Compound & Space group & Theory & Remark & Result \\
\hline
HfBe5 & P6/mmm, #191 & r2SCAN+SOC & The undoped crystal's own electrons and holes change the coefficient by 10 μV/K or more up to 10²¹ per cm³ at 300 K, up to 10²¹ at 600 K and up to 10²¹ at 900 K, and the second set's often at heavier doping and lower temperature too. Those values hang on the overlap, and on giving electrons and holes the same relaxation time. HSE06 gives these bands no gap & thermoelectric power of the undoped crystal at room temperature with density-of-states scattering -14 μV/K; thermoelectric power of the undoped crystal at 600 K with density-of-states scattering -11 μV/K; thermoelectric power of the undoped crystal at 900 K with density-of-states scattering -10 μV/K \\
tetragonal indium(II) telluride & I4/mcm, #140 & r2SCAN+SOC & The undoped crystal's own electrons and holes change the coefficient by 10 μV/K or more up to 10¹⁹ per cm³ at 300 K, up to 10²⁰ at 600 K and up to 10²⁰ at 900 K, and the second set's often at heavier doping and lower temperature too. Those values, of which some even have their sign reversed, hang on the overlap, and on giving electrons and holes the same relaxation time. r2SCAN can close a real gap. HSE06 gives these bands a gap of 0.15 eV & thermoelectric power of the undoped crystal at room temperature with density-of-states scattering -18 μV/K; thermoelectric power of the undoped crystal at 600 K with density-of-states scattering 11 μV/K; thermoelectric power of the undoped crystal at 900 K with density-of-states scattering 24 μV/K \\
InN & F-43m & HSE06+SOC & - & thermoelectric power of the undoped crystal at room temperature with density-of-states scattering -698 μV/K; thermoelectric power of the undoped crystal at 600 K with density-of-states scattering -302 μV/K; thermoelectric power of the undoped crystal at 900 K with density-of-states scattering -181 μV/K \\
rock-salt yttrium(III) nitride & - & r2SCAN+SOC & The undoped crystal's own electrons and holes change the coefficient by 10 μV/K or more up to 10¹⁸ per cm³ at 600 K and up to 10¹⁹ at 900 K, and the second set's often at heavier doping and lower temperature too. Those values, of which some even have their sign reversed, hang on the gap, and on giving electrons and holes the same relaxation time. r2SCAN usually makes a gap too narrow. HSE06 gives these bands a gap of 1.07 eV & thermoelectric power of the undoped crystal at room temperature with density-of-states scattering -716 μV/K; thermoelectric power of the undoped crystal at 600 K with density-of-states scattering -415 μV/K; thermoelectric power of the undoped crystal at 900 K with density-of-states scattering -306 μV/K \\
DyCuSn & P63mc, #186 & HSE & - & thermoelectric power of the undoped crystal at room temperature with density-of-states scattering 8 μV/K; thermoelectric power of the undoped crystal at 600 K with density-of-states scattering 20 μV/K; thermoelectric power of the undoped crystal at 900 K with density-of-states scattering 29 μV/K \\
chalcopyrite AgGaSe2 & I-42d & r2SCAN+SOC & The undoped crystal's own electrons and holes change the coefficient by 10 μV/K or more up to 10¹⁸ per cm³ at 900 K, and the second set's often at heavier doping and lower temperature too. Those values hang on the gap, and on giving electrons and holes the same relaxation time. r2SCAN usually makes a gap too narrow. HSE06 gives these bands a gap of 1.41 eV & thermoelectric power of the undoped crystal at 600 K with density-of-states scattering -702 μV/K; thermoelectric power of the undoped crystal at 900 K with density-of-states scattering -456 μV/K \\
GaS2 & P-1, #2 & r2SCAN+SOC & The undoped crystal's own electrons and holes change the coefficient by 10 μV/K or more up to 10¹⁸ per cm³ at 900 K, and the second set's often at heavier doping and lower temperature too. Those values hang on the gap, and on giving electrons and holes the same relaxation time. r2SCAN usually makes a gap too narrow. HSE06 gives these bands a gap of 2.16 eV & thermoelectric power of the undoped crystal at 900 K with density-of-states scattering -788 μV/K \\
BaInGeF & P4/nmm, #129 & HSE06+SOC & - & thermoelectric power of the undoped crystal at 600 K with density-of-states scattering -12 μV/K; thermoelectric power of the undoped crystal at 900 K with density-of-states scattering -16 μV/K \\
trisilver arsenate & R3c, #161 & HSE06+SOC & - & thermoelectric power of the undoped crystal at 900 K with density-of-states scattering -760 μV/K \\